Calculated properties

Compound  Symmetry  Method  Result
monoclinic SrB2Cl8  C2/c, No. 15  r2SCAN+rVV10  conventional cell volume (44 atoms) 1075 Å³; volume per atom 24.43 Å³
Cd3Hg3SeTe5  Cm  DFT (PBEsol)  conventional cell volume (Z = 2) 802.8 Å³; volume per atom 33.45 Å³
2H-CuInO2  P63/mmc, No. 194  WC  conventional cell volume (8 atoms) 111.1 Å³
hexagonal Tl3CO3F  P63/m, No. 176  SG4  conventional cell volume (Z = 2) 291.8 Å³
CaAg2Ge2  I4/mmm  r2SCAN meta-GGA  conventional cell volume (Z = 2) 203.7 Å³; volume per atom 20.37 Å³
monoclinic Na2In2GeS6  Cc, No. 9  PBE0  conventional cell volume (44 atoms) 1146 Å³
bcc Ba  -  DFT-LDA  conventional cell volume (2 atoms) 107.6 Å³
Pb3SiGe4  Amm2  HSE06 hybrid DFT  conventional cell volume (Z = 2) 462.2 Å³
cubic CaTiIrIn  F-43m, No. 216  PET-OMat-S (machine-learned potential)  conventional cell volume (Z = 4) 297.3 Å³; volume per atom 18.58 Å³
tetragonal AgCuHgSiTe4  I-4, No. 82  r2SCAN meta-GGA  conventional cell volume 475.4 Å³; number of formula units Z 2; volume per atom 29.71 Å³
monoclinic LaYSc2Au4Ga4  C2/m, No. 12  r2SCAN+D3(BJ)-ATM  conventional cell volume (Z = 2) 482.5 Å³; volume per atom 20.11 Å³
W3MoSe8  P-6m2  r2SCAN+rVV10  conventional cell volume 247.9 Å³; number of formula units Z 1
tetragonal ZrPdAg  P4/nmm, No. 129  r2SCAN meta-GGA  conventional cell volume (6 atoms) 109.4 Å³
monoclinic K2SnBr4  C2/m, No. 12  r2SCAN+D3(BJ)-ATM  conventional cell volume (Z = 2) 476.5 Å³
orthorhombic EuRe4Ge2  Pnnm, No. 58  PBE+U  conventional cell volume 500.9 Å³; number of formula units Z 4
Ga2SeS  P-3m1  vdW-DF3-opt2  conventional cell volume (8 atoms) 186.2 Å³
Ti2Ni3Al  Cmmm  r2SCAN meta-GGA  conventional cell volume 155.4 Å³; number of formula units Z 2; volume per atom 12.95 Å³
SrScIn2  P4/mmm  r2SCAN meta-GGA  conventional cell volume (Z = 1) 108.6 Å³
BaIrAs2  R-3m  DFT (PBEsol)  conventional cell volume (hexagonal axes, Z = 3) 264.0 Å³
monoclinic Sc2AgF8  C2/m, No. 12  DFT (PBEsol)  conventional cell volume (Z = 2) 277.7 Å³
anti-Ruddlesden-Popper Sr4Sb2O  I4/mmm  MACE-MPA-0 (machine-learned potential)  conventional cell volume 433.5 Å³; number of atoms in the cell 14
orthorhombic In4P3As  Pmm2, No. 25  sX-LDA  conventional cell volume 206.4 Å³; number of formula units Z 1
L11 PtAg  -  r2SCAN meta-GGA  conventional cell volume (hexagonal axes, Z = 3) 96.12 Å³; volume per atom 16.02 Å³
fcc Co  -  DFT (PBEsol)  conventional cell volume 42.03 Å³; number of atoms in the cell 4